Computed values

orthorhombic KCN (Pmmn, #59), mobile electrons by r2SCAN + spin-orbit coupling → Seebeck coefficient at 600 K and a carrier concentration of 1e+18 cm⁻³ -661 uV/K, Seebeck coefficient at 600 K and a carrier concentration of 1e+19 cm⁻³ -463 uV/K, Seebeck coefficient at 600 K and a carrier concentration of 1e+20 cm⁻³ -272 uV/K, Seebeck coefficient at 600 K and a carrier concentration of 1e+21 cm⁻³ -127 uV/K
Zn3S2Se (P63mc, #186), at a pressure of 2 GPa by GGA-PBEsol → εs 9
Al2GeO4 (Ama2) by r²SCAN → average on-site force constant of Al 449 N/m, average on-site force constant of Ge 203 N/m, average on-site force constant of O 281 N/m
Y6Rh5Zn (Immm, #71) by r²SCAN → real part of the dielectric function at 633 nm -5.4, imaginary relative permittivity (2nk) at 633 nm 9.0
GdRh2B2C (I4/mmm) by GGA-PBEsol → λep (minority spin) 0.35, transport EPC parameter in the minority spin channel 0.37
Ga2SeS2 (Cc, #9) by r²SCAN → spontaneous polarization Ps 60.9 μC/cm2, ferroelectric switching barrier (upper bound) 113 meV atom⁻¹, polar well depth ΔE per atom (upper bound) 26.3 meV atom⁻¹, ideal polarisation reversal field (upper limit) 47.5 MV/cm, energy difference ΔE (non-polar reference minus polar structure) 26.3 meV atom⁻¹
Li2MgGeO4 (Pmn21, #31) by r²SCAN → theoretical density 3.37 g cm⁻³, E_hull (compound itself excluded from the hull) -7 meV atom⁻¹, cohesive energy of the solid 4.85 eV per atom
Fe4NiRh5 (P4/mmm) by r²SCAN → net spin moment 2.0 μB/atom
CaPo (Fm-3m, #225), mobile electrons by r2SCAN + spin-orbit coupling (remark: The undoped crystal's own electrons and holes change the coefficient by 10 μV/K or more up to 10¹⁸ per cm³ at 900 K, and the second set's often at heavier doping and lower temperature too. Those values hang on the gap, and on giving electrons and holes the same relaxation time. r2SCAN usually makes a gap too narrow. HSE06 gives these bands a gap of 1.21 eV) → Seebeck coefficient at 900 K and a carrier concentration of 1e+18 cm⁻³ -595 uV/K, Seebeck coefficient at 900 K and a carrier concentration of 1e+19 cm⁻³ -433 uV/K, Seebeck coefficient at 900 K and a carrier concentration of 1e+20 cm⁻³ -241 uV/K, Seebeck coefficient at 900 K and a carrier concentration of 1e+21 cm⁻³ -86 uV/K
CaSF (C2/m, #12) by AM05 (remark: without LO-TO splitting) → maximum zone-center phonon frequency (no LO-TO splitting) 527 cm⁻¹
LuVO4 (C2/c, #15), Re dopant on a Lu site, on 1 of 4 sublattice sites by HSE06 (remark: doubtful: two programs disagree under PBEsol) → maximum site-projected spin moment 1.729 μB
Ca2Ni3IrGe4 (P-4m2, #115) by r²SCAN (remark: metallic, and in good metals electrons carry most of the heat) → B/G 2.04, speed of longitudinal sound waves 5.09 km/s, vt 2.77 km/s, mean sound speed 3.09 km/s, characteristic Debye temperature Θ 362 K, minimal lattice thermal conductivity (k_min) 0.92 W/(m K)
AgAl5 (C2/m, #12) by MACE-MPA-0 (machine-learned potential) (remark: without LO-TO splitting) → maximum zone-center phonon frequency (no LO-TO splitting) 258 cm⁻¹
Co4CuSe8 (F-43m, #216), [001] axis strained uniaxially by +2.4% by HSE06 → density of states within about 0.4 eV of the Fermi energy 0.310 states/eV per atom
K3LaSb2O6 (P-3m1, #164) by r²SCAN → mean Bader atomic volume of potassium 20.2 Å^3, mean Bader atomic volume of lanthanum 18.4 Å^3, mean Bader atomic volume of antimony 27.1 Å^3, mean Bader atomic volume of oxygen 17.8 Å^3
LaNi5P2 (Immm, #71) by r²SCAN → bare conduction-electron plasma energy Ep 2.99 eV, unscreened plasma energy (minimum over polarisation directions) 2.71 eV, energy of the lowest-lying plasmon 16.12 eV, plasmonic FOM (−Re ε/Im ε) at 633 nm 0.10, solar absorptivity of the opaque material 45 %, visible light transmittance of a 10 nm film 34 %